DFT results

formula  symmetry  method  result
Co<sub>3</sub>VSe<sub>2</sub>S<sub>2</sub>  Cmm2, orthorhombic  r2SCAN and HSE06  elastic constant (C44) 19.3 GPa; elastic constant (C55) 14.1 GPa; elastic constant (C66) 31.2 GPa
SrGeV<sub>2</sub>O<sub>8</sub>  C2/c, monoclinic  r²SCAN  elastic constant (C44) 48.5 GPa; elastic constant (C55) 26.4 GPa; elastic constant (C66) 46.1 GPa; elastic constant (C15) 14.6 GPa; elastic constant (C25) 2.1 GPa; elastic constant (C35) -2.5 GPa